DFT results

Ca2InGa in P4/mmm / r2SCAN / mean ε2 over 800–2500 nm (interband only, no Drude term): 13
La2Pt3AlGe4 in P-4m2, #115 / r2SCAN / average QTAIM atomic volume of La: 21.2 Å³ / average QTAIM atomic volume of Pt: 23.7 Å³ / average QTAIM atomic volume of Al: 9.8 Å³ / average QTAIM atomic volume of Ge: 18.1 Å³
Sr2Pt3CuGe4 in P-4m2 / r2SCAN / ρ × λ (worst axis): 34.7 ×10⁻¹⁶ Ω m²
RhNi4 in I4/mmm, #139, biaxially strained by -1% in the (001) plane / PBEsol / mean density of states in a window of roughly ±0.2 eV centred on E_F: 1.602 states/eV per atom / degree of spin polarisation around E_F: -53.39 % / maximum site-projected spin moment: 0.663 μB / atomic orbital magnetic moment (most magnetic element): 0.049 μB / elastic strain energy: 2.085 meV per atom / avg. in-plane stress (+ = tension): -3.028 GPa
NaSr2AcTe2Se2 in P2/m, #10, +1% axial strain in the [010] direction / HSE06 / calculated electronic band gap: 2.09 eV
ordered Cs0.5K0.5AgTe in P-3m1, #164 / r2SCAN (remark: without LO-TO splitting) / highest Γ-point phonon frequency: 130 1/cm
CsSi in P-43n, #218 / r2SCAN / calculated electronic band gap: 1.89 eV
CuBTe2 in I-42d / r²SCAN+rVV10 / formation enthalpy: 0.10 eV atom⁻¹
Eu4OI6 in P63mc, #186 / r²SCAN+rVV10 / modulus of rigidity (G): 14.0 GPa / E-modulus: 36.4 GPa / Poisson ratio: 0.30 / volumetric mass density: 6.25 g cm⁻³ / K: 30.8 GPa / Ranganathan–Ostoja-Starzewski anisotropy index: 0.04
calcite-type MnCO3 / HSE06 / formation enthalpy: -1.75 eV atom⁻¹; vs lab value: formation enthalpy = -211 kcal/mol, or -1.83 eV/atom (298 K, precipitated)
CsAuAl2Br8 in R-3 / r²SCAN+rVV10 / V/N: 31.2 Å³ per atom
BiMnTeO6 in P21/c / r²SCAN+U / average Bi Bader charge: 2.12 e / average Mn Bader charge: 1.85 e / average Te Bader charge: 3.42 e / average O Bader charge: -1.23 e
SrCa2LaRu in P4/mmm / r2SCAN / total magnetic moment per atom: 0.14 μB/atom
FeCr2V3(PO4)6 in P1, #1 / r²SCAN+U / V_zz at the Fe nucleus: 2.30 ×10²¹ V/m² / electric field gradient asymmetry η at the iron nucleus: 0.21
InAl2P3 in Imm2, #44, using the InAl2As3 cell parameters / r2SCAN / bulk elastic modulus: 51 GPa
Na4MgSi2Se6 in C2, #5 / r2SCAN / elastic constant C46: 2.6 GPa
chalcopyrite CuBS2 / HSE06 with spin-orbit coupling where it matters, averaged at 300 K, over all directions / ⟨m_h*⟩ (HSE06): 0.83 m0
a-La40O60 (at.%), interstitial gold, site-to-site average / HSE06 (remark: this method missed its lab check; a learned potential made the glass; only 2 of 4 sites gave a value) / vertical CTL (+1 → +2) vs. VBM: -0.04 eV / vertical CTL (+1 → +2) depth from the CBM: 4.86 eV
Ti4CrWAl2Ga2 in Pm, 4 + 4 superlattice / r2SCAN / formation enthalpy: -0.29 eV atom⁻¹
SrZnTi2O6 in C2/c, #15 / r2SCAN / V_zz at the Sr nucleus: 9.37 ×10²¹ V/m² / electric field gradient asymmetry η at the strontium nucleus: 0.22 / magnitude of the Sr quadrupole coupling constant: 69.1 MHz / max. NQR freq. (Sr): 11.5 MHz / V_zz at the Zn nucleus: -5.08 ×10²¹ V/m² / electric field gradient asymmetry η at the zinc nucleus: 0.44
PtZn2Ga8 in C2/m / r2SCAN / imaginary part of the dielectric constant due to interband transitions at 0.5 eV: 105 / imaginary part of the dielectric constant due to interband transitions at 0.75 eV: 73 / imaginary part of the dielectric constant due to interband transitions at 1 eV: 57 / imaginary part of the dielectric constant due to interband transitions at 1.25 eV: 44 / imaginary part of the dielectric constant due to interband transitions at 1.5 eV: 43 / imaginary part of the dielectric constant due to interband transitions at 2 eV: 33
TaVCo in Amm2 / r2SCAN / intraband plasma frequency: 1.51 eV / root mean square (RMS) electron velocity on the Fermi surface: 1.18 ×10⁵ m/s / resistivity–mean free path product (ρλ): 27.7 ×10⁻¹⁶ Ω m² / plasma frequency along the direction where it is lowest: 1.41 eV / highest plasma frequency ω_p in any direction: 1.58 eV / product of resistivity and electron mean free path along the most favourable axis: 25.7 ×10⁻¹⁶ Ω m²
K5CuO2(CO3) in Aem2, #39 / r2SCAN / shortest C–O distance: 1.29 Å / shortest Cu–O distance: 1.78 Å / shortest K–O distance: 2.54 Å
La2YAuTe5 in Cmc21, #36 / r²SCAN shifted to the HSE06 gap with spin–orbit coupling / n (E ∥ a, λ = 589 nm): 3.85 / refractive index along the b axis at 589 nm: 4.01 / n (E ∥ c, λ = 589 nm): 3.96